Computed values

Within r2SCAN, Ga4Mg2Sr3 (C2/m) is found to have a worst-axis resistivity scaling figure of merit ρ_0 × λ of 41.1 ×10⁻¹⁶ Ω m². Within r2SCAN+rVV10, Cs2RbAg2Br7 (I4/mmm) is found to have an electric field gradient V_zz at Cs of -0.38 ×10²¹ V/m², a Cs quadrupolar asymmetry parameter η_Q of 0.00, a size of the Cs NMR quadrupolar coupling C_Q of 0.032 MHz, a highest nuclear quadrupole resonance frequency of cesium of 0.007 MHz, an electric field gradient V_zz at Rb of -0.05 ×10²¹ V/m² and a Rb quadrupolar asymmetry parameter η_Q of 0.00.